Computed values

## B2NP in P3m1, +1.5% biaxial strain in the (0001) plane
DFT (PBE) results
harmonic mean of the directional hole effective masses: 0.337 m_0
strain-induced change in total energy: 5.818 meV per atom
avg. in-plane stress (+ = tension): 7.440 GPa

## rhombohedral zinc cyanamide in No. 166
r2SCAN meta-GGA results
density: 4.13 g cm⁻³
energy relative to competing phases: 52 meV per atom
atomisation energy per atom: 4.76 eV/atom